Calculated properties

* Rb2PbO3 in #63: GGA-PBE total magnetic moment 0.00 μB per formula unit
* inverse spinel magnesium gallate in #74: r²SCAN total spin moment 0.00 μB per formula unit
* CsSc3Os2Sn in #139: r²SCAN (remark: the magnetic order is undecided) net moment 0.30 μB/formula unit
* Zr2TiO6 in P-1: r²SCAN net moment 0.00 μB/formula unit
* CoCuIn2 in Imm2: GGA-PBEsol total spin moment 0.21 μB per formula unit
* TiPtCoAl in #216: WC (remark: not the ground state) total spin moment 1.59 μB per formula unit
* Fe9Si3O16 in R3m: r2SCAN+U (remark: the magnetic order is undecided) total spin moment 20.00 μB/formula unit
* CsYTe2 in #166: r²SCAN net moment per formula unit 0.00 μB